Computed values

IrRh2Cr (Amm2) was studied in r2SCAN meta-GGA, where its total magnetic moment equals 0.00 μB per formula unit.

V24Al7SbO72 (P-1) was studied in r2SCAN meta-GGA, where its magnetic moment equals 0.00 μB per formula unit.

Within HSE06 hybrid DFT, ZnGaBO4 (I-4) is found to have a magnetic moment of 0.00 μB/formula unit.

alpha-CoSO4 was studied in DFT (PBE) (remark: other calculations of this phase find no net moment), where its total spin moment equals 3.0 μB/formula unit.

AlLaCaO4 (I4mm) was studied in r2SCAN meta-GGA, where its magnetic moment per formula unit equals 0.00 μB.

Within r2SCAN meta-GGA, K4ZrTiO6 (Cm) is found to have a magnetic moment of 0.00 μB per formula unit.

Within r2SCAN meta-GGA, AlCr4LiC2 (Pmma) is found to have a net moment per formula unit of 0.00 μB.

Within r2SCAN meta-GGA, Au14Y6Cs (P4/mmm) is found to have a total magnetic moment per formula unit of 0.00 μB.

NbTaTiZr (F-43m) was studied in r2SCAN meta-GGA, where its net magnetic moment equals 1.54 μB/formula unit.

Within r2SCAN meta-GGA, Ta5C3 (Cm) is found to have a magnetic moment per formula unit of 0.00 μB.

NiV2Si2 (C2/m) was studied in r2SCAN meta-GGA, where its magnetic moment per formula unit equals 0.00 μB.

CoRh2Pt (I-4m2) was studied in TPSS, where its magnetic moment per formula unit equals 2.42 μB.

Within DFT (PBEsol), ReNb3 (P4/mmm) is found to have a total spin moment per formula unit of 0.00 μB.

elpasolite CrNaK2F6 was studied in r²SCAN+rVV10, where its magnetic moment equals 0.00 μB/formula unit.

Within mBJ, FePO3 (R3m) is found to have a magnetic moment of 0.00 μB/formula unit.

Within r2SCAN meta-GGA, Li2Na (P63/mmc) is found to have a net moment per formula unit of 0.00 μB.

HgHo4S2 (Cmcm) was studied in r2SCAN meta-GGA (remark: 4f moments left out), where its net moment equals 0.00 μB/formula unit.

ScMg6AgS8 (Fm-3m) was studied in r2SCAN meta-GGA, where its magnetic moment equals 0.00 μB/formula unit.

PbFe2Sr2BaO9 (P-3m1) was studied in DFT (PBEsol) (remark: another spin order may be lower), where its total magnetic moment per formula unit equals 7.26 μB.

ThCuCsSe3 (Cmcm) was studied in HSE06 hybrid DFT, where its total spin moment equals 0.00 μB/formula unit.

BiAgSeS (Cmc21) was studied in r²SCAN+D4, where its net moment equals 0.00 μB/formula unit.

Ba2Sb2Te3 (R-3m) was studied in r²SCAN+rVV10, where its total spin moment equals 0.00 μB/formula unit.

Within optB88-vdW, Lu2HfIr3Co3In3 (Imm2) (remark: not the ground state) is found to have a net magnetic moment of 1.26 μB per formula unit.

Within r2SCAN meta-GGA, BaTa2Si4O14 (Pc) is found to have a magnetic moment of 0.00 μB/formula unit.